[DFT (r2SCAN)] Ta2Nb3In (space group P4/mmm): average QTAIM atomic volume of Ta = 18.9 Å3, average QTAIM atomic volume of Nb = 17.5 Å3, average QTAIM atomic volume of In = 21.0 Å3
[r2SCAN shifted to the HSE06 gap] SrHf(PO4)2 (space group C2/c): refractive index n (λ → ∞) = 1.66, ε_inf = 2.76, n(589 nm) = 1.68, birefringence in the long-wavelength limit = 0.035, Δn(589 nm) = 0.038, V-number = 64
[DFT (r2SCAN)] Y2Zn3In3 (space group Pmmm): reflectance (λ = 450 nm) = 68 %, reflectance (λ = 550 nm) = 69 %, reflectance (λ = 633 nm) = 68 %, reflectance (λ = 650 nm) = 68 %
[r2SCAN+U+rVV10] Rb2Cu3PaCl12 (space group C2/m): mean Bader effective charge Q_B of Rb = 0.88 e, mean Bader effective charge Q_B of Cu = 0.88 e, mean Bader effective charge Q_B of Pa = 2.67 e, mean Bader effective charge Q_B of Cl = -0.59 e